Calculated properties

With RPBE, we obtain for kesterite Cu₂ZnGeS₄ a volume of the conventional unit cell of 317.4 Å³, a number of atoms in the cell of 16 and a volume per atom of 19.84 Å³.

Calculations on KNaTiF₆ [No. 194] with r2SCAN yield a volume of the conventional unit cell (18 atoms) of 276.3 Å³.

Calculations on Sc₆Ni₁₈Ge₁₁ [No. 71] with r2SCAN yield a volume of the conventional unit cell of 1840 Å³ and a number of atoms in the cell of 140.

Calculations on Ni₃RhSi₈ [No. 221] with PET-OMAD-S (machine-learned potential) yield a volume of the conventional unit cell (Z = 1) of 161.8 Å³.